Calculated properties

We ran HSE06 + SOC on the platinum titanium sulfide PtTi3S8 [No. 166] and found that its σ/τ (undoped, 600 K) is 0.0048 ×10¹⁸ per Ω m s and its σ/τ (undoped, 900 K) is 0.11 ×10¹⁸ per Ω m s.
We ran DFT (LDA) on the P_N defect (3-fold site) in trizirconium tetranitride [No. 166] (1 in 28) (remark: doubtful: it includes the strain energy of another functional's geometry) and found that its substitutional energy is 2.47 eV.
We ran DFT (r2SCAN) on the zinc beryllium sulfide Zn4BeS5 [No. 119] (remark: signs depend on the cell's orientation) and found that its electro-optical coefficient r51 is 1.36 pm/V and its electro-optical coefficient r13 is 1.24 pm/V.
When Co5ZnAl4 intermetallic [No. 123] is calculated with DFT (r2SCAN), the Vzz(Zn) is 0.25 ×10²¹ V/m², the EFG asymmetry parameter η at the Zn site is 0.93, the modulus of the zinc nuclear quadrupole coupling e²Qq/h is 0.734 MHz and the highest NQR transition frequency for Zn is 0.196 MHz.
When Cd4Se2STe [No. 6] is calculated with hybrid DFT (HSE06), the maximum zone-centre vibrational frequency of the computational cell is 254.0 cm^-1 and the energy of mixing ΔE_mix (reference states: Cd4Se3Te and Cd4S3Te, both in space group Pm) is 5.423 meV atom⁻¹.
We ran r²SCAN+U on the cadmium nickel oxide CdNi4O8 [No. 166] and found that its minimum Ni–O interatomic distance is 1.87 angstrom and its minimum Cd–O interatomic distance is 2.31 angstrom.
When Nb2AuAl intermetallic [No. 139] is calculated with DFT (r2SCAN), the bulk modulus B is 174 GPa.
We ran DFT (LDA) on V2IrRh intermetallic [No. 65] (+3.6% shear strain between [100] and [001]) and found that its DOS within ~0.2 eV of EF is 0.746 states/eV per atom.